First-principles data

| Formula | Space group | Functional | Remark | Magnetic moment [μB per formula unit] |
|---|---|---|---|---|
| cubic Sr3BiBr3 | Pm-3m, cubic | r²SCAN+rVV10 | - | 0.00 |
| cubic Al5S8 | F-43m, cubic | r2SCAN meta-GGA | - | 0.99 |
| rhombohedral CrFe2Al3 | R32, rhombohedral | DFT (PBE) | - | 0.00 |
| Cu2ZnTiO4 | C2/m | r2SCAN meta-GGA | - | 0.00 |
| Mg3Ga2N4 | P42/n | r2SCAN meta-GGA | - | 0.00 |
| orthorhombic Ni5Ag | Cmmm, orthorhombic | r²SCAN+rVV10 | another spin order may be lower | 3.42 |
| tetragonal UCu2Si2 | P4/nmm, tetragonal | PBEsol+SOC | another spin order may be lower | 1.81 |
| tetragonal MnCoAl2 | I4/mmm, tetragonal | DFT (PBE) | - | 0.00 |